First-principles data

According to optB86b-vdW, Ga₂HgTe₂Cl₄ (space group No. 10) has a mass density of 4.55 g/cc. According to Boltzmann equation in r2SCAN+rVV10, KSb (space group No. 19) (temperature: 300) has an average lattice thermal conductivity at room temperature from the Boltzmann transport equation with r2SCAN of 0.40 W/(m K), a smallest eigenvalue of the κ_L tensor at room temperature (r2SCAN-BTE) of 0.27 W/(m K) and a κ_L,max/κ_L,min at room temperature (r2SCAN, BTE) of 2.15. According to r2SCAN+rVV10, the (001) surface of V₂Cr₂Pb₅O₁₆ (space group No. 5) has a semilocal ionisation potential IP = E_vac − E_V of 6.03 eV and a surface electron affinity (semilocal DFT) of 3.60 eV. According to PBEsol, lanthanum aluminum germanide (space group No. 109) (ε_biax = +2.4% in the (001) plane) has a DOS within ~0.2 eV of E_F of 0.252 states/eV per atom, an unscreened plasma energy in the basal plane of 1.713 eV, a resistivity–mean free path product in the basal plane of 73.22 10⁻¹⁶ Ω m², a strain energy E_s of 10.50 meV atom⁻¹ and a half-trace of the in-plane stress tensor (compression negative) of 2.861 GPa.